Computed values

CdZn2Te3 [Cc]
functional: TASK
theoretical TASK band gap indirectness (E_dir − Eg): 0.00 eV